Simulation summary

Q: What does DFT-r2SCAN give for MgZr2Pd9 intermetallic (P4/mmm, tetragonal)?
A: The abs(C_Q) for Zr is 0.826 MHz and the highest ν_NQR(Zr) is 0.248 MHz.

Q: What does DFT-r2SCAN give for BaSrPt8B2 (P6/mmm)?
A: The abs(C_Q) for Sr is 62.8 MHz, the highest ν_NQR(Sr) is 10.5 MHz and the asymmetry parameter η of the B EFG tensor is 0.00.

Task: estimate the DFT-r2SCAN result for rubidium lanthanum tungsten oxide (RbLaW2O8) (C2/m, monoclinic).
Answer: abs(C_Q) for La 25.3 MHz and highest ν_NQR(La) 4.90 MHz

Task: estimate the DFT-r2SCAN result for vanadium manganese germanide (VMn6Ge) (P4/mmm, tetragonal).
Answer: abs(C_Q) for Ge 2.92 MHz and highest ν_NQR(Ge) 0.487 MHz

Task: estimate the DFT-r2SCAN result for Mn2NbGa intermetallic (P4/mmm, tetragonal).
Answer: abs(C_Q) for Nb 36.7 MHz, highest ν_NQR(Nb) 6.11 MHz, zz component of the Ga electric-field-gradient tensor in its principal axis system 4.86 ×10²¹ V/m², asymmetry parameter η of the Ga EFG tensor 0.00, abs(C_Q) for Ga 20.1 MHz and highest ν_NQR(Ga) 10.0 MHz

Task: estimate the r2SCAN+rVV10 result for C14H10BrNO2 (P-1).
Answer: abs(C_Q) for Br 574 MHz and highest ν_NQR(Br) 287 MHz

Task: estimate the DFT-r2SCAN result for Hf6RuN (P-1).
Answer: abs(C_Q) for N 0.820 MHz and highest ν_NQR(N) 0.779 MHz

Q: What does DFT-r2SCAN give for La4PdZn intermetallic (F-43m, cubic)?
A: The abs(C_Q) for Zn is 3.46 MHz and the highest ν_NQR(Zn) is 1.04 MHz.

Q: What does DFT-r2SCAN give for ScCu2In intermetallic (P63/mmc, hexagonal)?
A: The abs(C_Q) for Cu is 15.1 MHz, the highest ν_NQR(Cu) is 7.56 MHz, the zz component of the In electric-field-gradient tensor in its principal axis system is -4.74 ×10²¹ V/m², the asymmetry parameter η of the In EFG tensor is 0.00, the abs(C_Q) for In is 88.4 MHz and the highest ν_NQR(In) is 14.7 MHz.

Q: What does DFT-r2SCAN give for FHNa2 (R-3m, rhombohedral)?
A: The abs(C_Q) for H is 0.0012 MHz, the highest ν_NQR(H) is 0.0009 MHz, the zz component of the F electric-field-gradient tensor in its principal axis system is -0.27 ×10²¹ V/m² and the asymmetry parameter η of the F EFG tensor is 0.00.

Q: What does DFT-r2SCAN give for Co4Cu (I4/m)?
A: The abs(C_Q) for Cu is 5.05 MHz and the highest ν_NQR(Cu) is 2.53 MHz.

Task: estimate the r2SCAN+rVV10 result for C18H17N3OS (P-1, triclinic).
Answer: abs(C_Q) for S 26.9 MHz and highest ν_NQR(S) 14.3 MHz

Task: estimate the DFT-r2SCAN result for Ca2InGa intermetallic (P4/mmm, tetragonal).
Answer: abs(C_Q) for In 42.7 MHz, highest ν_NQR(In) 7.12 MHz, zz component of the Ga electric-field-gradient tensor in its principal axis system 0.93 ×10²¹ V/m², asymmetry parameter η of the Ga EFG tensor 0.00, abs(C_Q) for Ga 3.86 MHz and highest ν_NQR(Ga) 1.93 MHz

Q: What does DFT-r2SCAN give for Sr2Pd5Zn4 intermetallic (Fmmm, orthorhombic)?
A: The abs(C_Q) for Zn is 22.0 MHz and the highest ν_NQR(Zn) is 6.45 MHz.

Task: estimate the DFT-r2SCAN result for ZrPdAl2 intermetallic (Cmcm, orthorhombic).
Answer: abs(C_Q) for Pd 104 MHz, highest ν_NQR(Pd) 30.5 MHz, zz component of the Al electric-field-gradient tensor in its principal axis system 1.21 ×10²¹ V/m², asymmetry parameter η of the Al EFG tensor 0.13, abs(C_Q) for Al 4.28 MHz and highest ν_NQR(Al) 1.28 MHz

Q: What does r2SCAN+U give for BaCr3La3O12Ti (P2/c, monoclinic)?
A: The abs(C_Q) for Ti is 19.4 MHz and the highest ν_NQR(Ti) is 4.10 MHz.

Task: estimate the DFT-r2SCAN result for Ca2Pd4GeP3 (P-4m2).
Answer: abs(C_Q) for Ge 59.2 MHz and highest ν_NQR(Ge) 9.86 MHz

Q: What does DFT-r2SCAN give for TiNi intermetallic (Pnma, orthorhombic)?
A: The abs(C_Q) for Ni is 11.9 MHz and the highest ν_NQR(Ni) is 6.13 MHz.

Q: What does r2SCAN+rVV10 give for rubidium protactinium hafnium selenide (Rb3Pa3HfSe8) (R-3m, rhombohedral)?
A: The abs(C_Q) for Hf is 260 MHz and the highest ν_NQR(Hf) is 55.8 MHz.

Task: estimate the r2SCAN+rVV10 result for rubidium protactinium chloride (Rb2PaCl6) (P-3m1, trigonal).
Answer: abs(C_Q) for Cl 4.99 MHz and highest ν_NQR(Cl) 2.67 MHz

Task: estimate the r2SCAN+U result for ClCuO2Pb (Cmcm, orthorhombic).
Answer: abs(C_Q) for Cl 3.17 MHz and highest ν_NQR(Cl) 1.67 MHz

Q: What does DFT-r2SCAN give for CsPd(SO4)2 (P-1)?
A: The abs(C_Q) for S is 7.32 MHz and the highest ν_NQR(S) is 4.14 MHz.

Q: What does r2SCAN+U give for rubidium zinc neptunium oxide (Rb2ZnNp3O12) (C2/m, monoclinic)?
A: The abs(C_Q) for Zn is 5.51 MHz and the highest ν_NQR(Zn) is 1.58 MHz.

Q: What does DFT-r2SCAN give for strontium calcium vanadium oxide (Sr2CaV2O8) (R-3m, rhombohedral)?
A: The abs(C_Q) for Ca is 4.82 MHz, the highest ν_NQR(Ca) is 1.03 MHz, the zz component of the V electric-field-gradient tensor in its principal axis system is -0.22 ×10²¹ V/m², the asymmetry parameter η of the V EFG tensor is 0.00, the abs(C_Q) for V is 0.278 MHz and the highest ν_NQR(V) is 0.060 MHz.

Q: What does DFT-r2SCAN give for Sc4Pd7Ga6 intermetallic (Im-3m, cubic)?
A: The abs(C_Q) for Ga is 2.08 MHz and the highest ν_NQR(Ga) is 1.04 MHz.

Q: What does DFT-r2SCAN give for Sc2ZrRh3Ge3 (Amm2)?
A: The abs(C_Q) for Zr is 4.37 MHz and the highest ν_NQR(Zr) is 1.31 MHz.

Q: What does DFT-r2SCAN give for BaMgGaSn2 intermetallic (I-4m2, tetragonal)?
A: The abs(C_Q) for Mg is 3.17 MHz, the highest ν_NQR(Mg) is 0.950 MHz, the zz component of the Ga electric-field-gradient tensor in its principal axis system is -0.30 ×10²¹ V/m², the asymmetry parameter η of the Ga EFG tensor is 0.00, the abs(C_Q) for Ga is 1.22 MHz and the highest ν_NQR(Ga) is 0.611 MHz.

Q: What does DFT-r2SCAN give for scandium hafnium rhodium silicide (Sc2HfRh5Si2) (P4/mbm, tetragonal)?
A: The abs(C_Q) for Hf is 493 MHz, the highest ν_NQR(Hf) is 106 MHz, the zz component of the Si electric-field-gradient tensor in its principal axis system is -1.72 ×10²¹ V/m² and the asymmetry parameter η of the Si EFG tensor is 0.08.

Task: estimate the r2SCAN+rVV10 result for In3IBrCl (P21/m).
Answer: abs(C_Q) for Br 7.98 MHz, highest ν_NQR(Br) 4.50 MHz, zz component of the Cl electric-field-gradient tensor in its principal axis system -3.56 ×10²¹ V/m², asymmetry parameter η of the Cl EFG tensor 0.34, abs(C_Q) for Cl 7.03 MHz and highest ν_NQR(Cl) 3.58 MHz

Task: estimate the r2SCAN+rVV10 result for zirconium vanadium telluride (ZrV2Te6) (C2/m, monoclinic).
Answer: abs(C_Q) for V 5.48 MHz and highest ν_NQR(V) 1.08 MHz

Q: What does r2SCAN+U give for La2CoMnO6 (P21/c)?
A: The abs(C_Q) for Co is 107 MHz, the highest ν_NQR(Co) is 22.8 MHz, the zz component of the Mn electric-field-gradient tensor in its principal axis system is -0.25 ×10²¹ V/m², the asymmetry parameter η of the Mn EFG tensor is 0.22, the abs(C_Q) for Mn is 2.01 MHz and the highest ν_NQR(Mn) is 0.597 MHz.

Q: What does DFT-r2SCAN give for La4MgZn2Ga (R-3m)?
A: The abs(C_Q) for Zn is 1.12 MHz, the highest ν_NQR(Zn) is 0.336 MHz, the zz component of the Ga electric-field-gradient tensor in its principal axis system is 0.26 ×10²¹ V/m², the asymmetry parameter η of the Ga EFG tensor is 0.00, the abs(C_Q) for Ga is 1.07 MHz and the highest ν_NQR(Ga) is 0.536 MHz.